## rhombohedral CsPaBr6 (R-3m)
r2SCAN+rVV10 results
energy above hull: 63 meV/atom
cohesive energy: 3.79 eV/atom
density: 4.28 g/cm³
formation energy with spin-orbit coupling: -1.737 eV/atom

## monoclinic K2Cu2ThSe4 (C2/m)
r2SCAN+rVV10 results
energy above hull: 1 meV/atom
cohesive energy: 4.33 eV/atom
density: 5.50 g/cm³
formation energy with spin-orbit coupling: -1.303 eV/atom

## K2PuF7 (C2/c)
r2SCAN+U results
energy above hull: 4 meV/atom
density: 5.08 g/cm³

## rhombohedral CrSnSe3 (R-3)
r2SCAN+rVV10 results
energy above hull: 108 meV/atom
cohesive energy: 3.60 eV/atom
density: 5.67 g/cm³
formation energy with spin-orbit coupling: -0.536 eV/atom

## tetragonal B5H9 (I4mm)
r2SCAN+rVV10 results
energy above hull: 33 meV/atom
cohesive energy: 3.80 eV/atom
density: 0.82 g/cm³
observed: density 0.76 g/cm³ (tetragonal, single crystal)

## tetragonal FrLaTe4 (P4/nbm)
r2SCAN+rVV10 results
energy above hull: 0.0 meV/atom
density: 6.04 g/cm³
formation energy with spin-orbit coupling: -1.188 eV/atom

## Ba2ScHO3 (I4mm)
DFT-r2SCAN results
energy above hull: 12 meV/atom
cohesive energy: 5.50 eV/atom
density: 5.22 g/cm³

## monoclinic NaLa(SeO3)2 (P2_1/c)
DFT-r2SCAN results
energy above hull: 0.0 meV/atom
cohesive energy: 4.62 eV/atom
density: 4.69 g/cm³

## rhombohedral Ra4La2RuSbO12 (R-3m)
DFT-r2SCAN results
energy above hull: 1 meV/atom
cohesive energy: 5.54 eV/atom
density: 8.07 g/cm³
formation energy with spin-orbit coupling: -2.705 eV/atom

## monoclinic K2MnBr4 (P2_1/m)
r2SCAN+U+rVV10 results
energy above hull: 34 meV/atom
density: 3.24 g/cm³

## cubic Rb2LiPuCl6 (Fm-3m)
r2SCAN+rVV10 results
energy above hull: 38 meV/atom
cohesive energy: 3.85 eV/atom
density: 3.76 g/cm³
formation energy with spin-orbit coupling: -2.351 eV/atom

## rhombohedral Ag2PbHgBr6 (R3)
r2SCAN+rVV10 results
energy above hull: 41 meV/atom
cohesive energy: 2.52 eV/atom
density: 6.23 g/cm³
formation energy with spin-orbit coupling: -0.579 eV/atom

## monoclinic Li2B2S7 (C2/c)
DFT-r2SCAN results
energy above hull: 55 meV/atom
cohesive energy: 3.92 eV/atom
density: 2.05 g/cm³

## monoclinic CaZr4O9 (C2/m)
DFT-r2SCAN results
energy above hull: 102 meV/atom
cohesive energy: 7.19 eV/atom
density: 5.24 g/cm³

## cubic Au2S (Pn-3m)
DFT-r2SCAN results
energy above hull: 0.0 meV/atom
cohesive energy: 3.38 eV/atom
density: 9.62 g/cm³
formation energy with spin-orbit coupling: -0.083 eV/atom
observed: density 11 g/cm³ (cubic, 298 K)

## rhombohedral Cs4LaAc3Te8 (R-3m)
r2SCAN+rVV10 results
energy above hull: 2 meV/atom
cohesive energy: 4.20 eV/atom
density: 5.48 g/cm³
formation energy with spin-orbit coupling: -1.767 eV/atom